First-principles data

AlYN2 in P3m1
functional: PBEsol
lowest optical phonon at the zone centre (negative if imaginary): 169.9 cm⁻¹
mean electronic relative permittivity: 6.223
long-wavelength refractive index (mean over directions): 2.495
birefringence (extraordinary less ordinary index): -0.138

Cu2KRbSe2 in P-3m1
functional: r²SCAN
lowest optical phonon at the zone centre (negative if imaginary): 54.72 cm⁻¹
mean lattice thermal conductivity at 300 K: 2.412 W/(m K)
lattice thermal conductivity across the c axis at 300 K: 3.010 W/(m K)
lattice thermal conductivity along the c axis at 300 K: 1.215 W/(m K)
mean lattice thermal conductivity at 300 K with a single isotope of each element: 2.438 W/(m K)

GeSi5C2 in Amm2
functional: r²SCAN
lowest optical phonon at the zone centre (negative if imaginary): 92.89 cm⁻¹

2H-AlP, -0.8% biaxial strain parallel to (0001)
functional: r²SCAN
lowest optical phonon at the zone centre (negative if imaginary): 111.1 cm⁻¹
mean lattice thermal conductivity at 300 K: 101.3 W/(m K)
lattice thermal conductivity across the c axis at 300 K: 103.8 W/(m K)
lattice thermal conductivity along the c axis at 300 K: 96.23 W/(m K)
mean lattice thermal conductivity at 300 K with a single isotope of each element: 101.3 W/(m K)
experiment: unstrained AlP (sphalerite, F-43m): thermal conductivity 92 W/(m K) (300 K); unstrained AlP (zincblende, F-43m): thermal conductivity 90 W/(m K) (298 K), thermal conductivity 0.9 W/(cm K)

NbAlO4 in Cmmm
functional: r²SCAN
lowest optical phonon at the zone centre (negative if imaginary): -62.05 cm⁻¹

AgHf5 in P4/mmm
functional: MACE-MPA-0 (machine-learned potential)
lowest optical phonon at the zone centre (negative if imaginary): 50.77 cm⁻¹

Mo4W3Ta in Pmmm, ε_biax = +1.5% in the (100) plane, all other strains zero
functional: EAM (force field)
lowest optical phonon at the zone centre (negative if imaginary): 90.53 cm⁻¹

GeSi3 in I-42d, uniaxial strain ∥ [100]: +1.5%
functional: GFN1-xTB (tight binding)
lowest optical phonon at the zone centre (negative if imaginary): 94.82 cm⁻¹

SnAlNaTeSe3 in P1, at p = 6 GPa
functional: PBEsol
lowest optical phonon at the zone centre (negative if imaginary): 48.27 cm⁻¹
mean electronic relative permittivity: 10.04
long-wavelength refractive index (mean over directions): 3.169

Nb2LaSrO6 in I-42m
functional: MACE-MPA-0 (machine-learned potential)
lowest optical phonon at the zone centre (negative if imaginary): -76.19 cm⁻¹

Al4GaAs3N2 in R3m
functional: PBEsol
lowest optical phonon at the zone centre (negative if imaginary): 48.36 cm⁻¹

GaRuMg in Pmmm, +0.8% biaxial strain parallel to (100)
functional: SG4
lowest optical phonon at the zone centre (negative if imaginary): 139.5 cm⁻¹

Ca4TeSeF4 in Cmmm
functional: optPBE-vdW
lowest optical phonon at the zone centre (negative if imaginary): 76.18 cm⁻¹

Ag4CaSb2 in R-3m
functional: PBEsol
lowest optical phonon at the zone centre (negative if imaginary): 49.37 cm⁻¹

AlGaB2P4 in Pm, -2.4% biaxial strain parallel to (100)
functional: MACE-MPA-0 (machine-learned potential)
lowest optical phonon at the zone centre (negative if imaginary): 63.62 cm⁻¹

wurtzite InN in P63mc, -2.4% uniaxial strain along [11-20]
functional: AM05
remark: doubtful: the result may have an error that comes from the set-up or the analysis
lowest optical phonon at the zone centre (negative if imaginary): 80.80 cm⁻¹

TiNaKRbOF5 in Imm2
functional: r²SCAN
lowest optical phonon at the zone centre (negative if imaginary): 53.58 cm⁻¹

SrNa4As2 in R-3m
functional: PBEsol
lowest optical phonon at the zone centre (negative if imaginary): 76.76 cm⁻¹

Ti4Si3Ge in Cmmm
functional: PBEsol
lowest optical phonon at the zone centre (negative if imaginary): 109.0 cm⁻¹

AlAuIrZr in F-43m
functional: SevenNet-l3i5 (machine-learned potential)
lowest optical phonon at the zone centre (negative if imaginary): 21.32 cm⁻¹

In2Tl3Cl2Br3 in Cm
functional: r²SCAN
lowest optical phonon at the zone centre (negative if imaginary): 25.00 cm⁻¹

Al4AsS3 in I4/mmm, uniaxial strain ∥ [001]: +3.6%
functional: r²SCAN
lowest optical phonon at the zone centre (negative if imaginary): -132.3 cm⁻¹

In3AuBa in I4mm, +1% biaxial strain parallel to (110)
functional: PBEsol
lowest optical phonon at the zone centre (negative if imaginary): 44.50 cm⁻¹

Cs2SeI4 in I4/mmm, +1.2% biaxial strain parallel to (001)
functional: HSE06
lowest optical phonon at the zone centre (negative if imaginary): 18.72 cm⁻¹